Computed values

Formula; Space group; Case; Method; Remark; Result
Li1 Rh2 Si1; Fm-3m, No. 225; -; HISS; -; volume 11.6 Å³/atom
FeRh6B3; Cm; (100) surface; r²SCAN; -; surface energy 2.07 J/m2
GaN (110) (F-43m)/Hf2N2S (0001) (P-3m1) heterojunction; -; -; r²SCAN+rVV10 with HSE06 band edges; -; "valence offset (film less substrate) -0.95 eV; conduction offset (film less substrate) 0.30 eV"
Ge1 Pd6 Sr2; C2/m, No. 12; -; r²SCAN; -; "interband ε2 (3 eV) 9.3; interband ε2 (5 eV) 5.3"
Cu4 La1 Ni2; I4/mmm, No. 139; -; r²SCAN; -; "electrons per atom (filled shells, Cu 3d) 9.7; band centre from the Fermi level (filled shells, Cu 3d) -3.23 eV"
DyRhGe; Pnma; -; r²SCAN; metallic, and in good metals electrons carry most of the heat; "bulk over shear modulus 2.19; longitudinal sound speed 4.55 km/s; transverse sound speed 2.42 km/s; mean sound speed 2.71 km/s; Debye temperature 304 K; minimum lattice thermal conductivity 0.75 W/(m K)"
Ba1 Cu1 Er1 Se3; Cmcm, No. 63; -; r²SCAN+rVV10 shifted to the HSE06 gap; -; "refractive index at long wavelengths 2.56; electronic permittivity 6.55; refractive index at 589 nm 2.76; birefringence at long wavelengths 0.073; birefringence at 589 nm 0.090; onset of direct absorption at 1 per μm 2.50 eV"
K1 Ni1 O8 Tc2; C2/m, No. 12; -; r²SCAN+U; -; "field gradient Vzz (K) -2.69 ×10²¹ V/m²; field gradient's asymmetry (K) 0.11; quadrupole coupling size (K) 3.92 MHz; highest NQR line (K) 1.96 MHz; field gradient Vzz (Ni) -1.29 ×10²¹ V/m²; field gradient's asymmetry (Ni) 0.25"